First-principles data

1. ordered Mg2Sn0.75Ge0.25 (Pm-3m): r2SCAN 4p-projected electron count per Ge site in the occupied bands 4.6, normalized first moment of the occupied Ge 4p projected density of states about the VBM -2.52 eV
2. antifluorite Rh2P, (1 1 1) face: r2SCAN workfunction 4.69 eV
3. ilmenite-type SnZnO3 (R-3): r2SCAN elastic stiffness C11 311 GPa, elastic stiffness C12 156 GPa, elastic stiffness C13 101 GPa, elastic stiffness C33 228 GPa, elastic stiffness C44 29.4 GPa, elastic stiffness C14 17.8 GPa
4. stannite SnHgCu2Se4 (I-42m), neutral vacancy on the Cu sublattice, at the Cu-rich extreme: r2SCAN E_f 0.46 eV
5. Ir2PdMgO6 (Cmmm): r2SCAN logarithmic derivative of the magnetic moment with respect to volume 0.22, modulus of hydrostatic compression 210 GPa
6. Li3V5O10 (P1): r2SCAN+U formation energy from the elements -2.44 eV atom⁻¹
7. Ti2Hf2C3 (C2/m): r2SCAN shear modulus of elasticity 151 GPa, Young modulus 359 GPa
8. orthorhombic ZnSb, free holes: HSE06 with spin–orbit coupling Seebeck coefficient α for a doping density of 1e+18/cm³ at 600 K 434 μV K⁻¹, Seebeck coefficient α for a doping density of 1e+19/cm³ at 600 K 265 μV K⁻¹, Seebeck coefficient α for a doping density of 1e+20/cm³ at 600 K 105 μV K⁻¹